First-principles data

Calculations on orthorhombic CaCd2 (space group No. 74) with r²SCAN yield a shortest Cd–Cd bond length of 2.85 angstrom and a nearest-neighbour Ca–Cd distance of 3.34 angstrom. With r²SCAN, we obtain for orthorhombic PPdRh (space group No. 62) a nearest-neighbour Rh–P distance of 2.27 angstrom and a nearest-neighbour Pd–P distance of 2.39 angstrom. Calculations on monoclinic BiNi2SbSc2 (space group No. 6) with r²SCAN yield a nearest-neighbour Sc–Ni distance of 2.58 angstrom, a nearest-neighbour Ni–Sb distance of 2.60 angstrom and a nearest-neighbour Ni–Bi distance of 2.68 angstrom. With r²SCAN, we obtain for trigonal Mg2Pd3Zr (space group No. 164) a nearest-neighbour Mg–Pd distance of 2.72 angstrom and a nearest-neighbour Zr–Pd distance of 2.72 angstrom. Calculations on CdPdTeO6 (space group P-31c) with r²SCAN yield a nearest-neighbour Te–O distance of 1.94 angstrom, a nearest-neighbour Pd–O distance of 1.99 angstrom and a nearest-neighbour Cd–O distance of 2.31 angstrom. Calculations on tetragonal Co2InNRu (space group No. 123) with r²SCAN yield a nearest-neighbour Co–N distance of 1.93 angstrom, a nearest-neighbour Ru–N distance of 2.03 angstrom and a nearest-neighbour Ru–In distance of 2.73 angstrom. Calculations on orthorhombic GaLa3Si2 (space group No. 62) with r²SCAN yield a nearest-neighbour Ga–Si distance of 2.53 angstrom, a nearest-neighbour La–Ga distance of 3.08 angstrom and a nearest-neighbour La–Si distance of 3.13 angstrom. Calculations on triclinic C4H12BKO12Sr (space group No. 1) with r2SCAN+rVV10 yield a nearest-neighbour H–O distance of 0.97 angstrom, a nearest-neighbour H–C distance of 1.09 angstrom, a nearest-neighbour C–O distance of 1.24 angstrom, a nearest-neighbour B–O distance of 1.45 angstrom, a nearest-neighbour Sr–O distance of 2.53 angstrom and a nearest-neighbour K–O distance of 2.74 angstrom. Calculations on orthorhombic Ir2NiRu (space group No. 47) with r²SCAN yield a shortest Ir–Ir bond length of 2.58 angstrom, a nearest-neighbour Ni–Ir distance of 2.63 angstrom and a nearest-neighbour Ni–Ru distance of 2.64 angstrom. Calculations on monoclinic MnO13Pb4Sb3 (space group No. 8) with r2SCAN+U yield a nearest-neighbour Sb–O distance of 1.92 angstrom, a nearest-neighbour Mn–O distance of 1.97 angstrom and a nearest-neighbour Pb–O distance of 2.27 angstrom. Calculations on tetragonal Bi2InMg (space group No. 123) with r2SCAN+rVV10 yield a nearest-neighbour Mg–Bi distance of 3.21 angstrom and a shortest In–In bond length of 3.49 angstrom. With r²SCAN, we obtain for EuLuSi4N7 (space group P63mc) a nearest-neighbour Si–N distance of 1.70 angstrom, a nearest-neighbour Lu–N distance of 2.26 angstrom and a nearest-neighbour Eu–N distance of 2.90 angstrom.